DFT results

YZnGa (Imm2)
functional: GGA-PBEsol
unit cell volume (12 atoms): 231.5 Å³
volume per atom: 19.29 Å³

Ga4AlAs2Sb3 (R3m)
functional: GGA-PBEsol
conventional cell volume (hexagonal axes): 792.2 Å³
number of formula units Z: 3

HfSnGeSiO8 (C2)
functional: SevenNet-l3i5 (machine-learned potential)
unit-cell volume (24 atoms): 248.7 Å³

Pd8Sn2Bi (C2/m)
functional: r²SCAN
cell volume: 373.7 Å³
number of formula units Z: 2

Mg2HgCd3S3Te3 (P31m)
functional: vdW-DF-C09
unit-cell volume: 343.5 Å³
number of formula units Z: 1

cubic PbTiO3
functional: SevenNet-0+D3(BJ) (machine-learned potential)
cell volume (Z = 1): 61.42 Å³

CaYRh2 (P4/mmm)
functional: r²SCAN
unit cell volume (Z = 1): 78.40 Å³

ordered ZnSe0.25S0.75 (P-43m)
functional: HSE
unit-cell volume: 165.8 Å³
number of atoms in the cell: 8